monoclinic Zn2SiGeN4 [No. 4]
functional: PBE
conventional cell volume: 187.6 Å³
number of atoms in the cell: 16

HfCuAl2 [C2/m]
functional: PBEsol
conventional cell volume (8 atoms): 125.2 Å³

tetragonal Rb2SeBr4 [No. 139]
functional: rSCAN
conventional cell volume: 537.3 Å³
number of formula units Z: 2
volume per atom: 38.38 Å³

tetragonal Ca2CoNaN [No. 123]
functional: r2SCAN
conventional cell volume (Z = 1): 96.34 Å³

cubic Cu2AlSi [No. 225]
functional: HSE06
conventional cell volume (Z = 4): 216.3 Å³
volume per atom: 13.52 Å³

monoclinic CoSnGe [No. 4]
functional: r2SCAN
conventional cell volume (78 atoms): 1605 Å³

cubic PdCu7 [No. 225]
functional: MACE-MPA-0 (machine-learned potential)
conventional cell volume: 401.2 Å³
number of atoms in the cell: 32

trigonal SbGa2Al3As6 [No. 156]
functional: GFN1-xTB (tight binding)
conventional cell volume (Z = 1): 282.4 Å³
volume per atom: 23.53 Å³

rhombohedral SnWS4 [No. 160]
functional: rVV10
conventional cell volume (hexagonal axes, Z = 3): 374.6 Å³
volume per atom: 20.81 Å³

tetragonal Ta2MoNi [No. 123]
functional: vdW-DF3-opt1
conventional cell volume: 61.18 Å³
number of atoms in the cell: 4
volume per atom: 15.30 Å³

BAl4N2P3 [I-4m2]
functional: r2SCAN
conventional cell volume: 283.2 Å³
number of formula units Z: 2

trigonal Ge2NiCl6 [No. 147]
functional: r2SCAN+rVV10
conventional cell volume: 217.6 Å³
number of atoms in the cell: 9

rhombohedral Cd6HgS7 [No. 160]
functional: PET-OMAD-S+D3(BJ) (machine-learned potential)
conventional cell volume (hexagonal axes): 1012 Å³
number of atoms in the cell: 42

orthorhombic TiTaNbRu3 [No. 38]
functional: r2SCAN
conventional cell volume (12 atoms): 184.0 Å³

collapsed tetragonal CaFe2As2 [I4/mmm]
functional: PET-OMAD-S (machine-learned potential)
conventional cell volume (Z = 2): 158.1 Å³

YAm3Ti4O12 [P1]
functional: r2SCAN+U
conventional cell volume: 237.8 Å³
number of atoms in the cell: 20
volume per atom: 11.89 Å³

rhombohedral Sc3InS6 [No. 146]
functional: HSE06
conventional cell volume (hexagonal axes): 641.1 Å³
number of formula units Z: 3

tetragonal Ca2ScMn6Si6 [No. 139]
functional: r2SCAN
conventional cell volume (Z = 2): 504.9 Å³

Sn [Pa-3]
functional: PBEsol
conventional cell volume (8 atoms): 215.3 Å³

rhombohedral Cu6SnTa6SiO22 [No. 148]
functional: r2SCAN+U
conventional cell volume (hexagonal axes): 1216 Å³
number of atoms in the cell: 108

rhombohedral BeZn4S4Te [No. 160]
functional: PET-MAD-S 1.6 (machine-learned potential)
conventional cell volume (hexagonal axes, 30 atoms): 605.9 Å³

TiPb3O6 [P4/mmm]
functional: PBEsol
conventional cell volume: 136.2 Å³
number of formula units Z: 1

monoclinic RbAgHfTeSe2 [No. 11]
functional: r2SCAN+rVV10
conventional cell volume: 335.5 Å³
number of formula units Z: 2

orthorhombic Sr2MoO4 [No. 71]
functional: r2SCAN+U
conventional cell volume: 200.1 Å³
number of formula units Z: 2